Simulation summary

crystal; symmetry; functional; spin magnetisation [T]
Co3W; I4/mmm; r²SCAN + spin-orbit coupling; 0.55
CuMgMn3O8; C2/m; r²SCAN + spin-orbit coupling; 0.65
Co2Ni2V; C2/m; r²SCAN + spin-orbit coupling; 0.77